| compound | space group | method | relative change in magnetic moment per unit volumetric strain, (dM/M)/(dV/V) | hydrostatic bulk modulus [GPa] |
|---|---|---|---|---|
| Ni2Pt | C2/m | r2SCAN meta-GGA | 0.82 | 225 |
| ZrTaMn4 | R3m | r2SCAN meta-GGA | 1.94 | 81.4 |
| NbMoAl₆ | P4/mmm, no. 123 | r2SCAN meta-GGA | 1.82 | 142 |
| AgV6O15 | Cm | r2SCAN+U | 0.03 | 79.0 |
| Ti₃ZnAl₂ | Cmmm, no. 65 | r2SCAN meta-GGA | 0.87 | 114 |
| NiPt8Al2 | C2/m | r2SCAN meta-GGA | 1.83 | 229 |
| Sc₅Co₂Al₄ | Pbam, no. 55 | r2SCAN meta-GGA | 2.91 | 89.7 |
| NaLi₂Ru₆O₁₂ | P6̄, no. 174 | r2SCAN meta-GGA | 0.89 | 176 |
| Nb14WMn | P4/mmm | r2SCAN meta-GGA | 1.26 | 171 |
| Ta6VMo | I4/mmm | r2SCAN meta-GGA | 3.46 | 198 |
| MnCo6Al5 | Cmmm | r2SCAN meta-GGA | 1.73 | 178 |
| Ba₃SrPd | Pmn2₁, no. 31 | r2SCAN+rVV10 | -0.16 | 13.2 |